[MACE-MPA-0 (machine-learned potential)] PdPbS (Pca21) (remark: doubtful: it relaxed to a cell whose proportions differ from the given one's by over 8%): conventional cell volume (12 atoms) = 256.8 Å³, volume per atom = 21.40 Å³
[r²SCAN] BiAu2CuSe4 (I-42m, #121): unit cell volume (16 atoms) = 418.1 Å³
[PBEsol] InGaN2 (P3m1): conventional cell volume = 53.41 Å³, number of formula units Z = 1, volume per atom = 13.35 Å³
[r²SCAN] VHf2N3 (Immm, #71): unit cell volume = 132.4 Å³, number of formula units Z = 2
[MACE-MPA-0 (machine-learned potential)] antiperovskite AuRb3O (Pm-3m, #221): unit cell volume (5 atoms) = 170.4 Å³
[r²SCAN] Ca3Ga4O9 (Cmm2): volume of the conventional unit cell = 1278 Å³, number of atoms in the cell = 96, volume per atom = 13.31 Å³
[r²SCAN] TiZnCu2S2Se2 (Fmm2, #42): cell volume = 649.8 Å³, number of atoms in the cell = 32, volume per atom = 20.31 Å³
[r²SCAN] Y2Au3Zn4Al (P-4m2): volume of the conventional unit cell (Z = 1) = 188.6 Å³
[PBEsol] ZrY3As4 (Cmmm, #65): volume of the conventional unit cell (16 atoms) = 360.2 Å³
[r²SCAN] InZnCa6 (I4/mmm, #139): conventional cell volume = 555.0 Å³, number of formula units Z = 2, volume per atom = 34.69 Å³
[PBEsol] CuRhCoMo (I-4m2, #119) (remark: doubtful: it relaxed to a cell whose proportions differ from the given one's by over 8%): volume of the conventional unit cell (Z = 2) = 99.95 Å³
[MS2] gamma-CsPbI3 (Pnma): cell volume (20 atoms) = 965.0 Å³, volume per atom = 48.25 Å³
[LDA] HMgOF (Pmn21): unit-cell volume (Z = 2) = 67.26 Å³, volume per atom = 8.408 Å³
[r²SCAN] AlIn3N3Sb (Pm, #6): unit cell volume = 154.2 Å³, number of atoms in the cell = 8
[r2SCAN+rVV10] Ir2CaB2 (Fddd, #70): unit cell volume (40 atoms) = 581.6 Å³
[optB88-vdW] Mg2YZn3 (P4/mmm): volume of the unit cell = 113.6 Å³, number of atoms in the cell = 6
[r²SCAN] LiNb2Ir2Ga2 (P-4m2): unit-cell volume (7 atoms) = 111.8 Å³
[r²SCAN] BeCu2GeSe4 (Amm2): cell volume (Z = 2) = 326.1 Å³
[vdW-DF3-opt1] AgPF6 (Fm-3m): unit-cell volume (Z = 4) = 536.0 Å³
[MACE-MPA-0 (machine-learned potential)] SnAu4 (I4/m, #87): unit cell volume = 193.2 Å³, number of atoms in the cell = 10
[PET-OMAD-S (machine-learned potential)] SnCuRuTi (I-4m2, #119): volume of the unit cell (8 atoms) = 119.9 Å³, volume per atom = 14.99 Å³
[PBE] CoMgNaF5 (Cm, #8): unit cell volume = 458.2 Å³, number of atoms in the cell = 32, volume per atom = 14.32 Å³
[r²SCAN] RhAsTe (P21/c, #14): unit cell volume (12 atoms) = 247.2 Å³
[r²SCAN] Al10Fe2Ce (Cmcm, #63): unit-cell volume = 811.2 Å³, number of atoms in the cell = 52, volume per atom = 15.60 Å³
[r2SCAN+SOC] GeS2 (I4/mcm, #140): conventional cell volume (12 atoms) = 232.7 Å³, volume per atom = 19.39 Å³
[WC] Hg2SiGeP4 (I-4): unit cell volume (16 atoms) = 346.7 Å³
[r2SCAN+rVV10] Hf2TiS3Se3 (R3, #146): unit cell volume (hexagonal axes) = 613.6 Å³, number of atoms in the cell = 27
[r²SCAN] AuCuSr4As2 (I4mm, #107): unit cell volume (32 atoms) = 885.4 Å³, volume per atom = 27.67 Å³
[r²SCAN] In2RhBa6 (P21/c, #14): cell volume (Z = 2) = 838.8 Å³, volume per atom = 46.60 Å³
[MACE-MPA-0 (machine-learned potential)] rhombohedral AlBiO3 (R3c, #161): unit cell volume (hexagonal axes) = 348.5 Å³, number of atoms in the cell = 30
[OFR2] SrBaO2 (P4/mmm, #123): unit-cell volume = 75.77 Å³, number of formula units Z = 1
[r²SCAN] Pb2SnS2Te (P-3m1): volume of the conventional unit cell (6 atoms) = 170.7 Å³, volume per atom = 28.45 Å³